a dielectric-dependent hybrid with spin–orbit coupling run on interface of β-Ga0.5Al1.5O3 with β-Ga1.25Al0.75O3 on β-Ga1.25Al0.75O3(010) (remark: this method failed a lab check: barrier for holes) finished: valence band step from β-Ga1.25Al0.75O3 to β-Ga0.5Al1.5O3 = -0.157 eV
a dielectric-dependent hybrid with spin–orbit coupling run on interface of KSbO₃ with Ba₀.₅Pb₀.₅Hf₀.₂₅Ti₀.₇₅O₃ on SrTiO₃(001) finished: valence band step from Ba₀.₅Pb₀.₅Hf₀.₂₅Ti₀.₇₅O₃ to KSbO₃ = -1.217 eV, theoretical band gap Eg of KSbO₃ = 1.436 eV, theoretical band gap Eg of Ba₀.₅Pb₀.₅Hf₀.₂₅Ti₀.₇₅O₃ = 2.580 eV
a dielectric-dependent hybrid with spin–orbit coupling run on interface of Sr₀.₅Ba₀.₅ZrO₃ with Pb₀.₅Sr₀.₅ZrO₃ on PbHfO₃(001) finished: valence band step from Pb0.5Sr0.5ZrO3 to Sr0.5Ba0.5ZrO3 = -1.236 eV, theoretical band gap Eg of Sr0.5Ba0.5ZrO3 = 5.488 eV, theoretical band gap Eg of Pb0.5Sr0.5ZrO3 = 4.290 eV
HSE06 with spin–orbit coupling run on In0.375Al0.375Ga0.25As0.0625P0.6875Sb0.25/InP on InP(110) finished: valence band step from InP to In₀.₃₇₅Al₀.₃₇₅Ga₀.₂₅As₀.₀₆₂₅P₀.₆₈₇₅Sb₀.₂₅ = 0.507 eV, theoretical band gap Eg of InP = 1.38 eV